| Crystal | Space group | System | Method | Remark | Surface formation energy [J/m2] |
|---|---|---|---|---|---|
| (100) monoclinic BiLu7Mo4O24 surface | P2 | - | r2SCAN+U | - | 0.90 |
| (101) orthorhombic CFGdN2 surface | Pnma | - | r2SCAN | - | 0.62 |
| (0001) trigonal Cd2MgP2 surface | P-3m1 | - | r2SCAN+rVV10 | - | 0.73 |
| (0001) hexagonal AsNb surface | P-6m2 | terminated by a half layer of As over Nb | r2SCAN | - | 2.48 |
| (100) half-Heusler NiSnTi surface | - | NSP calculation | r2SCAN | - | 2.04 |
| AgIn5Te8 | P-42m | (103) surface, ending in 2 Te over In | r2SCAN+rVV10 | - | 0.48 |
| (101) orthorhombic BaHg2O3 surface | Immm | - | r2SCAN | perhaps lowered by a distortion | 0.12 |
| La3Ge5 | Fdd2 | (101) surface | r2SCAN | - | 0.81 |
| (001) orthorhombic AlGaMg surface | Pnma | - | r2SCAN | - | 0.86 |
| (021) orthorhombic Fe2Hf3Si3 surface | Cmcm | NSP calculation | LDA | - | 2.53 |
| (113) orthorhombic B2FeNi3 surface | Fmm2 | - | r2SCAN | - | 2.31 |
| Ti4In2CN | P-3m1 | (10-11) surface | PBEsol | - | 2.01 |
| (221) cubic BiTl surface | Pm-3m | - | r2SCAN | perhaps lowered by a distortion | 0.11 |
| (100) tetragonal Hf4Rh3Ru surface | I4/mmm | thickness t = 11.3 Å | LDA | doubtful: it includes the strain energy of another functional's geometry | 2.18 |
| (110) triclinic ordered In0.5Al0.5Se surface | P-1 | thickness t = 14.1 Å | HSE06 | doubtful: it includes the strain energy of another functional's geometry | 0.30 |
| (101) orthorhombic CO32Sc7V7Zr surface | Fmm2 | - | r2SCAN | - | 0.89 |
| (110) tetragonal AsLaPt surface | I41md | thickness t = 4.5 Å | PET-OMat-S (machine-learned potential) | - | 0.87 |
| (010) orthorhombic BaO3Ti surface | C2221 | terminated by 2 O over Ba2Ti2O2 | r2SCAN | - | 1.27 |
| (10-12) trigonal BaNb2O6 surface | P-31m | - | r2SCAN | - | 0.65 |
| (21-31) hexagonal Ag3Au3Li surface | P63/m | - | r2SCAN | - | 0.92 |
| (010) orthorhombic Hf2Nb9Tc surface | Pmm2 | - | r2SCAN | - | 2.19 |
| (111) L21 AlCo2Zr surface | - | terminated by a half layer of Zr over Co | r2SCAN | - | 2.65 |
| (021) orthorhombic B2CLa surface | Pbam | - | r2SCAN | - | 1.27 |
| Ni2Be3Si | P3m1 | (01-11) surface, no spin | r2SCAN | - | 1.95 |